First-principles data

Within DFT-r2SCAN, tetragonal BiCu$_2$O$_4$ (I4$_1$/a, #88) is found to have an rms atomic displacement of bismuth per Cartesian direction at 298 K of 0.081 Å, an rms atomic displacement of copper per Cartesian direction at 298 K of 0.072 Å and an rms atomic displacement of oxygen per Cartesian direction at 298 K of 0.088 Å.
monoclinic ScCuV$_2$O$_7$ (C2, #5) was studied in DFT-r2SCAN (remark: doubtful), where its conduction-band effective mass equals 1.78 m_e.
Within r²SCAN+rVV10, HfS$_2$(0001)/ilmenite-type CaSnO$_3$(0001) is found to have a work of separation of 0.35 J m⁻², a minimum distance across the interface d$_{min}$ of 2.86 Å and an interface dipole barrier of 0.94 eV.
Within DFT-r2SCAN, SrAgGe (Imm2) is found to have a C$_{abs}$/V of a small sphere in water (400–700 nm) of 11 μm²/μm³ and a C$_{abs}$/V of a small sphere in water (700–1350 nm) of 3.9 μm²/μm³.
monoclinic AgFeF$_5$ (C2/c, #15) was studied in DFT-HSE06, where its calculated direct gap E$_g$^dir equals 2.85 eV.
orthorhombic CuAsSe$_2$ (Pnma, #62) was studied in r²SCAN+rVV10, where its calculated direct gap E$_g$^dir equals 0.38 eV.
Conduction electrons in rhombohedral ScIn(BO$_3$)$_2$ (R-3, #148) was studied in r²SCAN + SOC, where its S at carrier concentration 1e+18 cm⁻³ and T = 900 K equals -771 uV/K, its S at carrier concentration 1e+19 cm⁻³ and T = 900 K equals -573 uV/K, its S at carrier concentration 1e+20 cm⁻³ and T = 900 K equals -380 uV/K and its S at carrier concentration 1e+21 cm⁻³ and T = 900 K equals -209 uV/K.
Within r²SCAN + SOC, rhombohedral MgMnPt$_4$Al$_2$ (R-3m, #166) is found to have a magnetocrystalline anisotropy constant of 3.34 MJ/m³, a magneto-crystalline anisotropy energy E$_{MCA}$ of 2.5 meV per magnetic atom, an anisotropy field of 19 T, a hardness parameter κ of 4.62, a theoretical maximum energy product of 39 kJ/m³ and a spin part of the magnetisation of 0.44 T.
glassy La$_2$O$_3$–HfO$_2$–Nb$_2$O$_5$ (39.1 mol% La$_2$O$_3$, 43.8 mol% HfO$_2$, 17.2 mol% Nb$_2$O$_5$) was studied in DFT-r2SCAN (remark: a learned potential made the glass), where its low-frequency dielectric constant equals 21.929.
Within rVV10, HfVSn2S8 (P3m1) (spins alternating (0001) planes) is found to have an electronic DOS in a window of about ±0.4 eV centered on the Fermi energy of 0.269 states/eV per atom, a largest atomic spin magnetic moment of 1.217 μ_B and an energy relative to the ferromagnetically initialized configuration of -0.03 meV per V atom.
Within r²SCAN+rVV10, monoclinic Tl$_2$PuGeTe$_4$ (P2/m, #10) is found to have a principal component of the electric field gradient at the germanium site of 2.10 ×10²¹ V/m², an asymmetry parameter η of the Ge EFG tensor of 0.62, a magnitude of C$_Q$(Ge) of 9.93 MHz and a highest zero-field quadrupole resonance frequency of the Ge nuclei of 1.60 MHz.
monoclinic CuUO$_4$ (P2$_1$/c, #14) was studied in r²SCAN shifted to the HSE06 gap, where its photon energy at which the direct absorption coefficient reaches 1 μm⁻¹ equals 3.40 eV, its calculated offset of the absorption onset above the band gap equals 0.20 eV, its photon energy at which the direct absorption coefficient reaches 10 μm⁻¹ equals 3.54 eV, its direct-transition absorption coefficient α(589 nm) equals 0.00 per μm and its ideal solar conversion efficiency of a 0.5 micron thick PV cell without phonon-assisted absorption equals 1.9 %.
Within r²SCAN with HSE06 band edges, F on O's site in BaW2TeO9 (P21) (site 2a at 0.01 0.14 0.7) is found to have a (0/1+) charge transition level above the VBM of 3.57 eV and a donor ionization energy (0/1+) of 1.04 eV.
Within DFT-r2SCAN, trigonal ZrTi$_2$C$_3$ (P-3m1, #164) is found to have a ρλ product along the least favorable axis of 26.6 ×10⁻¹⁶ Ω m².
melilite-type Ba$_2$CdGe$_2$O$_7$ was studied in DFT-r2SCAN, where its mean Ba Bader volume equals 25.5 Å3, its mean Cd Bader volume equals 17.9 Å3, its mean Ge Bader volume equals 8.6 Å3 and its mean O Bader volume equals 17.2 Å3.
orthorhombic NbRuIrCu (Pmmm, #47) was studied in WC+SOC, where its calculated E$_g$ equals 0.00 eV.
Within DFT-r2SCAN, rhombohedral Pt$_2$Cu$_2$Ge (R-3m, #166) is found to have a ρλ product along the least favorable axis of 23.0 ×10⁻¹⁶ Ω m².
monoclinic Sc$_6$P$_2$OS$_3$ (C2/m, #12) was studied in DFT-r2SCAN, where its Sc 3d PDOS at E$_F$ (states/eV/Sc atom) equals 0.55, its P 3p PDOS at E$_F$ (states/eV/P atom) equals 0.051, its O 2p PDOS at E$_F$ (states/eV/O atom) equals 0.043 and its S 3p PDOS at E$_F$ (states/eV/S atom) equals 0.058.
tetragonal CrAg$_3$Au$_{12}$ (P4/mmm, #123) was studied in r²SCAN + SOC, where its spin part of the magnetisation equals 0.18 T.
Within PBE0, an O interstitial defect paired with a Si vacancy in β-Si$_3$N$_4$ (P6$_3$/m, #176) (remark: v_Si–O_i(0) can rearrange into a lower defect; v_Si–O_i(-1) can rearrange into a lower defect; v_Si–O_i can rearrange into a lower defect) is found to have an acceptor ionization energy (1-/0) of 1.81 eV.
Within r²SCAN, for the best-conducting or the mean polarisation, orthorhombic TaSe$_3$ (Pnma, #62) (remark: above a zero of ε1 at 2.41 eV that is too damped to count) is found to have a first plasmon energy E$_p$ (best-conducting or mean polarisation) of 21.05 eV.
wurtzite CdSe (P6$_3$mc, #186) was studied in DFT (LDA), where its bulk modulus B equals 58 GPa. Experimentally, CdSe (P63mc) has a bulk modulus of 53 GPa.
CuAgSe4O10 (P-1) was studied in SevenNet-0+D3(BJ) (machine-learned potential), where its volume equals 15.0 Å^3/atom.
Within r²SCAN+U, NpTaO4 (P2/c) is found to have a 6d-projected electron count per Np site in the occupied bands of 1.1, a centroid of the occupied Np 6d PDOS (E$_{VBM}$ = 0) of -5.62 eV, a 5f-projected electron count per Np site in the occupied bands of 4.2, a centroid of the occupied Np 5f PDOS (E$_{VBM}$ = 0) of -0.23 eV, a 5d-projected electron count per Ta site in the occupied bands of 2.3 and a centroid of the occupied Ta 5d PDOS (E$_{VBM}$ = 0) of -6.25 eV.